[DFT (PBE)] In3CrY8 (P63mc, no. 186) (remark: another spin order may be lower): total magnetic moment = 2.90 μB per formula unit
[r²SCAN+rVV10] SnCs2SbF (R3m, no. 160): magnetic moment = 0.00 μB per formula unit
[r²SCAN+rVV10] VPt2Se3Te3 (Cm) (remark: another spin order may be lower): magnetic moment per formula unit = 1.78 μB
[r2SCAN meta-GGA] PuCdNa2S4 (P2/m, no. 10): net moment = 0.00 μB/formula unit
[r2SCAN meta-GGA] Ta2CAs (P63/mmc, no. 194): net magnetic moment = 0.00 μB per formula unit
[BEEF-vdW] WNb2TiSe8 (Pmm2, no. 25) (remark: doubtful; another spin order may be lower): magnetic moment = 1.08 μB/formula unit
[r²SCAN+rVV10] InGdCl6 (C2, no. 5): total magnetic moment per formula unit = 7.00 μB
[r²SCAN+rVV10] LuLiI4 (P2/c, no. 13): magnetic moment per formula unit = 0.00 μB
[DFT (PBEsol)] Fe3Ru3S8 (R-3m, no. 166) (remark: another spin order may be lower): total spin moment = 4.91 μB per formula unit
[r²SCAN+rVV10] LiLu2AgTe4 (P-4): magnetic moment = 0.00 μB/formula unit
[HSE06 hybrid DFT] ZnNi6Sc (P-6m2, no. 187) (remark: another spin order may be lower): total magnetic moment = 2.46 μB/formula unit
[r2SCAN meta-GGA] CuNi (P4/nmm, no. 129): magnetic moment = 0.59 μB per formula unit
[r2SCAN meta-GGA] PtRu7B16 (Imm2, no. 44): magnetic moment = 0.00 μB/formula unit
[r2SCAN meta-GGA] LiSr2S2O9H (P31, no. 144): total magnetic moment per formula unit = 0.00 μB
[r2SCAN meta-GGA] SnCr3O (P-4m2, no. 115): net moment per formula unit = 0.00 μB
[r2SCAN meta-GGA] PtFe3BaSb12 (R-3, no. 148): net magnetic moment = 0.00 μB per formula unit